{"formula": "Al₂FeCr₃", "sg": "P4mm", "xc": "r2SCAN", "E_above_hull [meV/atom]": 130, "cohesive energy [eV atom⁻¹]": 3.77, "total DOS at the Fermi energy [per eV per atom]": 0.40, "band-structure Sommerfeld coefficient γ_band [mJ/(mol K²)]": 5.70, "theoretical density [g/cc]": 5.61}
{"formula": "AlY₆Te₃Se₂", "sg": "C2/m", "xc": "r2SCAN+rVV10", "E_above_hull [meV/atom]": 49, "cohesive energy [eV atom⁻¹]": 5.10, "total DOS at the Fermi energy [per eV per atom]": 0.45, "band-structure Sommerfeld coefficient γ_band [mJ/(mol K²)]": 12.7, "theoretical density [g/cc]": 5.65, "E_form (SOC) [eV atom⁻¹]": -1.537}
{"formula": "InPr₂Ge₂", "sg": "P4/mbm", "xc": "r2SCAN", "E_above_hull [meV/atom]": 0.0, "total DOS at the Fermi energy [per eV per atom]": 0.41, "band-structure Sommerfeld coefficient γ_band [mJ/(mol K²)]": 4.90, "theoretical density [g/cc]": 7.09}
{"formula": "Cu₂CoSc₃", "sg": "P4/mmm", "xc": "r2SCAN", "E_above_hull [meV/atom]": 0.0, "cohesive energy [eV atom⁻¹]": 4.39, "total DOS at the Fermi energy [per eV per atom]": 0.61, "band-structure Sommerfeld coefficient γ_band [mJ/(mol K²)]": 8.64, "theoretical density [g/cc]": 5.38}
{"formula": "ScGeSe", "sg": "P4/nmm", "xc": "r2SCAN", "E_above_hull [meV/atom]": 140, "cohesive energy [eV atom⁻¹]": 4.65, "total DOS at the Fermi energy [per eV per atom]": 0.35, "band-structure Sommerfeld coefficient γ_band [mJ/(mol K²)]": 2.49, "theoretical density [g/cc]": 5.55}
{"formula": "Zr3NiPd3As4", "sg": "Pm", "xc": "r2SCAN", "E_above_hull [meV/atom]": 24, "cohesive energy [eV atom⁻¹]": 5.04, "total DOS at the Fermi energy [per eV per atom]": 0.12, "band-structure Sommerfeld coefficient γ_band [mJ/(mol K²)]": 3.2, "theoretical density [g/cc]": 8.13}
{"formula": "Au₂P₂Se₆", "sg": "C2/m", "xc": "r2SCAN+rVV10", "E_above_hull [meV/atom]": 25, "cohesive energy [eV atom⁻¹]": 3.15, "total DOS at the Fermi energy [per eV per atom]": 0.24, "band-structure Sommerfeld coefficient γ_band [mJ/(mol K²)]": 5.7, "theoretical density [g/cc]": 6.25, "E_form (SOC) [eV atom⁻¹]": -0.048}
{"formula": "BaAuAl2", "sg": "R3m", "xc": "r2SCAN", "E_above_hull [meV/atom]": 67, "cohesive energy [eV atom⁻¹]": 3.67, "total DOS at the Fermi energy [per eV per atom]": 0.59, "band-structure Sommerfeld coefficient γ_band [mJ/(mol K²)]": 5.56, "theoretical density [g/cc]": 6.06, "E_form (SOC) [eV atom⁻¹]": -0.528}
{"formula": "OsY₂Li", "sg": "Fm3̄m", "xc": "r2SCAN", "E_above_hull [meV/atom]": 0.0, "cohesive energy [eV atom⁻¹]": 4.68, "total DOS at the Fermi energy [per eV per atom]": 0.65, "band-structure Sommerfeld coefficient γ_band [mJ/(mol K²)]": 6.12, "theoretical density [g/cc]": 7.47, "E_form (SOC) [eV atom⁻¹]": -0.188}
{"formula": "In2CrF4", "sg": "I4/mmm", "xc": "r2SCAN+U", "E_above_hull [meV/atom]": 179, "total DOS at the Fermi energy [per eV per atom]": 0.19, "band-structure Sommerfeld coefficient γ_band [mJ/(mol K²)]": 3.15, "theoretical density [g/cc]": 4.87}
{"formula": "CrV₅Ge₂", "sg": "P4̄m2", "xc": "r2SCAN", "E_above_hull [meV/atom]": 8, "cohesive energy [eV atom⁻¹]": 4.66, "total DOS at the Fermi energy [per eV per atom]": 0.96, "band-structure Sommerfeld coefficient γ_band [mJ/(mol K²)]": 18.16, "theoretical density [g/cc]": 7.16}
{"formula": "CuPtLaCa", "sg": "F4̄3m", "xc": "r2SCAN", "E_above_hull [meV/atom]": 92, "cohesive energy [eV atom⁻¹]": 4.51, "total DOS at the Fermi energy [per eV per atom]": 0.64, "band-structure Sommerfeld coefficient γ_band [mJ/(mol K²)]": 6.04, "theoretical density [g/cc]": 7.97, "E_form (SOC) [eV atom⁻¹]": -0.592}
{"formula": "Ga₃V₄Ta₂N₃", "sg": "C2/c", "xc": "r2SCAN", "E_above_hull [meV/atom]": 52, "cohesive energy [eV atom⁻¹]": 5.61, "total DOS at the Fermi energy [per eV per atom]": 0.43, "band-structure Sommerfeld coefficient γ_band [mJ/(mol K²)]": 12.2, "theoretical density [g/cc]": 9.14, "E_form (SOC) [eV atom⁻¹]": -0.814}
{"formula": "Zn₂CuLa₈", "sg": "C2/m", "xc": "r2SCAN", "E_above_hull [meV/atom]": 19, "cohesive energy [eV atom⁻¹]": 3.62, "total DOS at the Fermi energy [per eV per atom]": 0.94, "band-structure Sommerfeld coefficient γ_band [mJ/(mol K²)]": 24.4, "theoretical density [g/cc]": 6.49}
{"formula": "Al₉Ga₄Sc₁₁", "sg": "Cmmm", "xc": "r2SCAN", "E_above_hull [meV/atom]": 57, "cohesive energy [eV atom⁻¹]": 4.18, "total DOS at the Fermi energy [per eV per atom]": 0.36, "band-structure Sommerfeld coefficient γ_band [mJ/(mol K²)]": 20.4, "theoretical density [g/cc]": 3.72}
{"formula": "GaAu₆Mg", "sg": "P4/mmm", "xc": "r2SCAN", "E_above_hull [meV/atom]": 64, "cohesive energy [eV atom⁻¹]": 3.34, "total DOS at the Fermi energy [per eV per atom]": 0.36, "band-structure Sommerfeld coefficient γ_band [mJ/(mol K²)]": 6.72, "theoretical density [g/cc]": 15.35, "E_form (SOC) [eV atom⁻¹]": -0.208}
{"formula": "ZnCuCa", "sg": "Imm2", "xc": "r2SCAN", "E_above_hull [meV/atom]": 18, "cohesive energy [eV atom⁻¹]": 2.69, "total DOS at the Fermi energy [per eV per atom]": 0.51, "band-structure Sommerfeld coefficient γ_band [mJ/(mol K²)]": 3.57, "theoretical density [g/cc]": 4.82}
{"formula": "Au₂CuSr₂", "sg": "Immm", "xc": "r2SCAN", "E_above_hull [meV/atom]": 113, "cohesive energy [eV atom⁻¹]": 3.41, "total DOS at the Fermi energy [per eV per atom]": 0.46, "band-structure Sommerfeld coefficient γ_band [mJ/(mol K²)]": 5.35, "theoretical density [g/cc]": 8.28, "E_form (SOC) [eV atom⁻¹]": -0.548}
{"formula": "AlAgY₂", "sg": "P4/mmm", "xc": "r2SCAN", "E_above_hull [meV/atom]": 10, "cohesive energy [eV atom⁻¹]": 4.07, "total DOS at the Fermi energy [per eV per atom]": 0.56, "band-structure Sommerfeld coefficient γ_band [mJ/(mol K²)]": 5.24, "theoretical density [g/cc]": 5.46}
{"formula": "TiO (titanium monoxide)", "sg": "P1", "experimental value": "TiO (cubic, Fm-3m): density = 4.93 g/cm³", "xc": "r2SCAN+U", "E_above_hull [meV/atom]": 96, "total DOS at the Fermi energy [per eV per atom]": 0.04, "band-structure Sommerfeld coefficient γ_band [mJ/(mol K²)]": 0.18, "theoretical density [g/cc]": 4.97}
{"formula": "Sn₃Ir₄Si", "sg": "Pm", "xc": "r2SCAN", "E_above_hull [meV/atom]": 92, "cohesive energy [eV atom⁻¹]": 5.67, "total DOS at the Fermi energy [per eV per atom]": 0.37, "band-structure Sommerfeld coefficient γ_band [mJ/(mol K²)]": 6.96, "theoretical density [g/cc]": 13.22, "E_form (SOC) [eV atom⁻¹]": -0.275}
{"formula": "Au₂Ca₃", "sg": "R3̄", "xc": "r2SCAN", "E_above_hull [meV/atom]": 0.0, "cohesive energy [eV atom⁻¹]": 3.37, "total DOS at the Fermi energy [per eV per atom]": 0.53, "band-structure Sommerfeld coefficient γ_band [mJ/(mol K²)]": 6.25, "theoretical density [g/cc]": 6.17, "E_form (SOC) [eV atom⁻¹]": -0.761}
{"formula": "In₈RhCa₂", "sg": "P4/mmm", "xc": "r2SCAN", "E_above_hull [meV/atom]": 19, "cohesive energy [eV atom⁻¹]": 3.07, "total DOS at the Fermi energy [per eV per atom]": 0.37, "band-structure Sommerfeld coefficient γ_band [mJ/(mol K²)]": 9.6, "theoretical density [g/cc]": 6.90}
{"formula": "Sr2MnRuO6", "sg": "I4/m", "xc": "r2SCAN+U", "E_above_hull [meV/atom]": 0.0, "total DOS at the Fermi energy [per eV per atom]": 0.07, "band-structure Sommerfeld coefficient γ_band [mJ/(mol K²)]": 1.6, "theoretical density [g/cc]": 5.91}